| compound | symmetry | functional | remark | result |
|---|---|---|---|---|
| Cl1 N1 Zn2 | #122 | r2SCAN+D4 | - | unit cell volume (16 atoms) 259.2 Å³ |
| O4 Rb2 Te1 | #40 | r²SCAN | - | unit cell volume 620.2 Å³; number of atoms in the cell 28 |
| Ge1 Ni8 Si6 Ti1 | #146 | r²SCAN | - | unit cell volume (hexagonal axes) 559.9 Å³; number of formula units Z 3 |
| Hf2 Se6 V1 | #12 | r2SCAN+rVV10 | - | unit cell volume 437.9 Å³; number of formula units Z 2 |
| Al3 As3 B1 Sb1 | #156 | r²SCAN | - | unit cell volume 177.3 Å³; number of formula units Z 1 |
| Nb1 Si1 Ti2 | #63 | GGA-PBEsol | - | unit cell volume (16 atoms) 254.9 Å³ |
| Br8 Na2 Nb1 Rb1 | #2 | r2SCAN+rVV10 | - | unit cell volume (Z = 1) 412.0 Å³ |
| pyrochlore Lu2Hf2O7 | - | r²SCAN | - | unit cell volume 1113 Å³; number of atoms in the cell 88 |
| C3 Hf2 | #63 | GGA-PBEsol | - | unit cell volume (Z = 4) 219.1 Å³ |
| Ca1 F6 Ge1 | #166 | PBEsol+D3 | - | unit cell volume (hexagonal axes, Z = 3) 276.2 Å³; volume per atom 11.51 Å³ |
| O4 Te1 Zn1 | #13 | CHGNet 0.3.0 (machine-learned potential) | - | unit cell volume (Z = 2) 139.5 Å³ |
| Cr1 Mo7 | #123 | r²SCAN | - | unit cell volume 121.6 Å³; number of formula units Z 1; volume per atom 15.20 Å³ |
| Al1 As1 Ni5 | #123 | PET-OMat-S (machine-learned potential) | - | unit cell volume (7 atoms) 85.07 Å³ |
| Co2 Cu1 Ir2 Pt1 Si6 | #6 | r²SCAN | doubtful: the cells may differ in a second way, such as a distortion that only some of them made, so their differences needn't come from the stated change | unit cell volume (Z = 1) 168.8 Å³ |
| Al1 Na1 S2 | #166 | r2SCAN+rVV10 | - | unit cell volume (hexagonal axes, Z = 3) 211.1 Å³; volume per atom 17.59 Å³ |
| Mo1 N1 V1 | #129 | SevenNet-0 (machine-learned potential) | - | unit cell volume 68.73 Å³; number of atoms in the cell 6 |
| ZrPtSSe3 | Pm | LDA | - | unit cell volume (Z = 2) 248.7 Å³ |
| S3 Se2 Te1 V3 | #156 | rev-vdW-DF2 | - | unit cell volume 173.0 Å³; number of formula units Z 1 |
| Al2 Co1 Hf1 | #63 | r²SCAN | - | unit cell volume 244.0 Å³; number of formula units Z 4; volume per atom 15.25 Å³ |
| zircon-type ScVO4 | I41/amd | HSE06+D3 | - | unit cell volume 274.3 Å³; number of formula units Z 4 |
| C12H6F2N2O2 | #2 | r2SCAN+rVV10 | - | unit cell volume 482.9 Å³; number of formula units Z 2 |
| Mg5 Pd1 Pt4 | #123 | r²SCAN | - | unit cell volume 154.8 Å³; number of formula units Z 1; volume per atom 15.48 Å³ |
| Ge1 Pt3 | #140 | MACE-MPA-0 (machine-learned potential) | - | unit cell volume (Z = 4) 248.6 Å³ |
| Ca3Fe2Si3O12 | Ia-3d | vdW-DF2 | - | unit cell volume (Z = 8) 1870 Å³; volume per atom 11.69 Å³ |
| Al5 W1 | #182 | GGA-PBE | - | unit cell volume 185.5 Å³; number of atoms in the cell 12 |
| normal spinel CoGa2O4 | - | MACE-MPA-0 (machine-learned potential) | - | unit cell volume 608.7 Å³; number of atoms in the cell 56 |
| Ba1 O10 Si3 Y2 | #123 | r²SCAN | - | unit cell volume (Z = 1) 172.3 Å³ |
| Zr2SnPtS8 | P3m1 | r2SCAN+D3(BJ) | - | unit cell volume (Z = 1) 260.1 Å³ |
| C14H14N2O | #2 | r2SCAN+rVV10 | - | unit cell volume 544.4 Å³; number of formula units Z 2 |
| Ce1 Ga2 Ni1 | #65 | r²SCAN | - | unit cell volume (Z = 4) 303.0 Å³ |
| In2 Nb1 O6 V1 | #148 | GGA-PBEsol | - | unit cell volume (hexagonal axes, 30 atoms) 347.2 Å³ |
| β-LiAg | #221 | r2SCAN+D3(BJ) | - | unit cell volume 29.70 Å³; number of atoms in the cell 2; volume per atom 14.85 Å³ |